First-principles data

Crystal & Space group & Theory & Result \\
\hline
trigonal MgZn$_{7}$S$_{5}$Se$_{3}$ & P3m1 & DFT-PBEsol & cell volume 332.0 Å³; number of formula units Z 1 \\
rhombohedral AuAgZn$_{6}$ & R$\bar{3}$m & DFT-PBEsol & cell volume (hexagonal axes) 342.3 Å³; number of atoms in the cell 24; volume per atom 14.26 Å³ \\
tetragonal SrBaZr$_{2}$O$_{6}$ & P4/mmm & rigid-ion Morse (force field) & cell volume 145.8 Å³; number of formula units Z 1 \\
Ba2CdBiP & P21/m & r2SCAN+rVV10 & cell volume 364.1 Å³; number of formula units Z 2 \\
rhombohedral CsCd$_{2}$BO$_{3}$Cl$_{2}$ & R32 & DFT (LDA) & cell volume (hexagonal axes) 680.8 Å³; number of formula units Z 3 \\
monoclinic SnPt$_{2}$O$_{6}$ & C2/m & SevenNet-l3i5+D3(BJ) (machine-learned potential) & cell volume (Z = 2) 228.6 Å³ \\
monoclinic InAl$_{2}$P$_{3}$ & C2/m & DFT-r2SCAN & cell volume 540.4 Å³; number of atoms in the cell 24 \\
orthorhombic Pt$_{3}$Cu & Pmmm & MACE-MPA-0 (machine-learned potential) & cell volume (Z = 1) 59.24 Å³ \\
orthorhombic ScTi$_{5}$Fe$_{6}$ & Immm & DFT-r2SCAN & cell volume 312.0 Å³; number of formula units Z 2 \\
triclinic C$_{3}$H$_{3}$N$_{7}$S$_{3}$ & P$\bar{1}$ & rev-vdW-DF2 & cell volume (Z = 2) 431.2 Å³ \\
cubic sodium disulfide & Pm$\bar{3}$m & DFT-r2SCAN & cell volume (2 atoms) 38.44 Å³ \\
monoclinic C$_{12}$Br$_{8}$N$_{4}$S$_{2}$ & C2/m & rVV10 & cell volume 946.5 Å³; number of formula units Z 2 \\
monoclinic Hf$_{2}$ZrTaTi$_{8}$ & C2/m & SevenNet-l3i5 (machine-learned potential) & cell volume 450.4 Å³; number of formula units Z 2 \\
CdZnSe2 & P-4m2 & PET-MAD-S 1.6 (machine-learned potential) & cell volume 102.5 Å³; number of formula units Z 1 \\
orthorhombic In$_{2}$Ga$_{3}$AsBi$_{4}$ & Imm2 & DFT-r2SCAN & cell volume 650.4 Å³; number of atoms in the cell 20 \\
C22H3 & P-1 & r2SCAN+rVV10 & cell volume 410.5 Å³; number of atoms in the cell 50 \\
orthorhombic In$_{5}$As$_{2}$PSO$_{2}$ & Pmm2 & DFT-r2SCAN & cell volume (Z = 1) 284.0 Å³ \\
monoclinic ordered La$_{2}$Ge$_{0.125}$Si$_{2.875}$O$_{9}$ & Cm & DFT-r2SCAN & cell volume (224 atoms) 3250 Å³ \\
orthorhombic CrCo$_{2}$ & Cmcm & MEAM (force field) & cell volume 133.9 Å³; number of formula units Z 4 \\
tetragonal lead-tin yellow type I & P4$_{2}$/mbc & DFT-r2SCAN & cell volume (Z = 4) 492.2 Å³; volume per atom 17.58 Å³ \\
anatase titanium dioxide & - & DFT-PBEsol & cell volume (12 atoms) 135.7 Å³ \\
4H-silicon carbide & - & PET-OMat-S (machine-learned potential) & cell volume (Z = 4) 83.93 Å³; volume per atom 10.49 Å³ \\
CdHg2ZnS4 & Cm & DFT (LDA) & cell volume 367.9 Å³; number of formula units Z 2; volume per atom 22.99 Å³ \\
monoclinic PtCo$_{2}$Cu$_{2}$Al$_{5}$ & C2/m & PET-OMat-S (machine-learned potential) & cell volume 276.6 Å³; number of formula units Z 2; volume per atom 13.83 Å³ \\
1T-niobium disulfide & - & HSE06+D3(BJ) & cell volume (Z = 1) 53.24 Å³ \\
orthorhombic Ca$_{4}$Ir$_{2}$Pt$_{2}$C$_{3}$N & Fmmm & DFT-PBEsol & cell volume 808.0 Å³; number of atoms in the cell 48; volume per atom 16.83 Å³ \\
cubic CrAgIn$_{8}$ & Pm$\bar{3}$m & DFT-r2SCAN & cell volume (10 atoms) 263.3 Å³ \\
monoclinic Mg$_{2}$AlF$_{7}$ & Cm & DFT-HSE06 & cell volume 234.4 Å³; number of atoms in the cell 20; volume per atom 11.72 Å³ \\
cubic Nb$_{6}$PtSn & Pm$\bar{3}$ & PET-MAD-S 1.6 (machine-learned potential) & cell volume 144.3 Å³; number of atoms in the cell 8 \\
TiRuAl6 & P4/mmm & DFT-PBEsol & cell volume 118.2 Å³; number of atoms in the cell 8; volume per atom 14.78 Å³ \\
SrCaMg6 & Amm2 & DFT-r2SCAN & cell volume (16 atoms) 455.8 Å³ \\
Ge4SOSeTe & Pm & rVV10 & cell volume 192.4 Å³; number of atoms in the cell 8 \\